According to HSE06 with 15% exact exchange, Tl2Sn2S5 [C2/c] (share: 15) has a HSE06 band gap with 15% exact exchange of 1.81 eV. In the lab, it shows a band gap of 1.17 eV.